According to DFT (r2SCAN), Au2MgY (space group Fm-3m) has a magnetic moment of 0.00 μB per formula unit.

At the DFT (PBE) level, Co3Sn2S2 (space group R-3m) shows a net magnetisation of 1.00 μB per formula unit.

According to DFT (r2SCAN), Cr4MgCuSe8 (space group F-43m) has a net moment of 11.15 μB/formula unit.

According to r²SCAN+rVV10, Y2BaTe4 (space group Pnma) has a magnetic moment of 0.00 μB/formula unit.

At the r²SCAN+U+rVV10 level, VOF2 (space group Pmma) shows a total spin moment per formula unit of 0.00 μB.

According to DFT (PBEsol), CoRu (space group Cm) has a magnetic moment of 0.35 μB/formula unit.

According to DFT (r2SCAN), WSnRaO6 (space group P2_1/m) has a net magnetic moment of 0.00 μB/formula unit.

According to DFT (r2SCAN), AlCr2Hf2C3 (space group P6_3/mmc) (remark: another spin order may be lower) has a net magnetisation of 4.02 μB per formula unit.

At the DFT (r2SCAN) level, Ca7PbNb8F48 (space group R3m) (remark: the magnetic order is undecided) shows a total spin moment per formula unit of 8.00 μB.

According to r²SCAN+rVV10, Mn2Na3Se4 (space group C2/c) has a total magnetic moment per formula unit of 0.00 μB.

At the hybrid DFT (HSE06) level, Ni2MgO4 (space group I4_1/amd) (remark: the magnetic order is undecided) shows a net moment per formula unit of 2.00 μB.

At the r²SCAN+rVV10 level, WSnO4 (space group C2/c) shows a magnetic moment of 0.00 μB/formula unit.